Calculated properties

SnFeY₄ (P1̄) by r2SCAN meta-GGA => D(EF) 0.48 per eV per atom
As2Se2S (R3m), holes by r2SCAN + spin-orbit coupling (remark: The undoped crystal's own electrons and holes change the coefficient by 10 μV/K or more up to 10¹⁸ per cm³ at 600 K and up to 10¹⁹ at 900 K, and the second set's often at heavier doping and lower temperature too. Those values hang on the gap, and on giving electrons and holes the same relaxation time. r2SCAN usually makes a gap too narrow. HSE06 gives these bands a gap of 0.97 eV) => highest power factor normalised by the relaxation time at 300 K 28 ×10¹⁰ W/(m K² s), highest power factor normalised by the relaxation time at 600 K 61 ×10¹⁰ W/(m K² s), highest power factor normalised by the relaxation time at 900 K 87 ×10¹⁰ W/(m K² s)
Mn₃Cl₇F (Cm) by r2SCAN+U+rVV10 => on-site magnetic moment m_F 0.11 μB
Mg₄TeSe₃ (R3m) by r2SCAN and r2SCAN+rVV10 (remark: signs depend on the cell's orientation) => bare electronic contribution to r13 0.57 pm/V, bare electronic contribution to r22 -0.76 pm/V, bare electronic contribution to r51 0.58 pm/V, bare electronic contribution to r33 -1.09 pm/V
Y2Ir4InSn3 (P-4m2), 119Sn Mössbauer spectrum by r2SCAN meta-GGA => site-averaged isomer shift δIS (CaSnO₃ or SnO₂ reference) 1.44 mm/s
Sn₄AuSe₂S (P2/m) by r2SCAN+rVV10 => Bader partial charge averaged over Au sites -0.90 e, Bader partial charge averaged over Sn sites 0.91 e, Bader partial charge averaged over Se sites -0.84 e, Bader partial charge averaged over S sites -1.04 e
HfB₂O₅ (P2₁/c), mobile holes (h⁺) by r2SCAN + spin-orbit coupling => thermoelectric power (TEP) at 300 K with doping of 1e+18 per cubic centimetre 731 μV K⁻¹, thermoelectric power (TEP) at 300 K with doping of 1e+19 per cubic centimetre 533 μV K⁻¹, thermoelectric power (TEP) at 300 K with doping of 1e+20 per cubic centimetre 338 μV K⁻¹, thermoelectric power (TEP) at 300 K with doping of 1e+21 per cubic centimetre 161 μV K⁻¹
CaMgO₂ (calcium magnesium oxide) (Pmmn), (001) biaxial strain, ε = +2.4% by r2SCAN+D3(BJ)-ATM => V/N 11.9 Å3/atom
HgGeS (P3m1), +1.2% biaxial strain in the (0001) plane by rVV10 => strain energy 0.920 meV/atom, average in-plane normal stress (+ tensile, − compressive) 0.438 GPa
C₆H₆IN (P3₂) by r2SCAN+rVV10 => effective hole mass along the crystallographic c axis 1.4 m0
AlPd₃Y₂ (P6₃/mmc) by r2SCAN meta-GGA => EFG tensor eigenvalue Vzz for Y 1.82 ×10²¹ V/m², asymmetry parameter of the electric field gradient at Y 0.00, EFG tensor eigenvalue Vzz for Pd -6.56 ×10²¹ V/m², asymmetry parameter of the electric field gradient at Pd 0.47, magnitude of e²qQ/h at the Pd site 105 MHz, highest NQR transition frequency for Pd 30.2 MHz
MgPt2Be2 (P4/mbm) by r2SCAN meta-GGA => V/N 12.5 Å3/atom
LiRhP2O7 (P21) by r2SCAN shifted to the HSE06 gap => optical absorption edge at 1 μm⁻¹ (direct transitions only) 3.71 eV, calculated optical absorption onset relative to Eg 0.13 eV, optical absorption edge at 10 μm⁻¹ (direct transitions only) 4.11 eV, direct absorption coefficient at 589 nm 0.00 per μm, ideal solar cell efficiency for a 0.5 μm thick absorber with direct absorption only 0.5 %
La₄As₂O₃S₆ (Iba2) by r2SCAN meta-GGA => bulk elastic modulus 46 GPa
Ga₃Zn₂Sr₂ (C2/m) by r2SCAN meta-GGA => lightness (L*) 77, a* coordinate in CIELAB color space 2, CIE b* 2, chroma C* 3
NiAs-type SnIr by r2SCAN meta-GGA => bare intraband plasma frequency ħω_p 6.45 eV, unscreened plasma energy (minimum over polarisation directions) 5.25 eV, first (lowest) plasmon energy 16.34 eV, −Re(ε)/Im(ε) at a wavelength of 633 nm 0.51, solar absorptance at zero transmittance 39 %, VLT (10 nm film) 31 %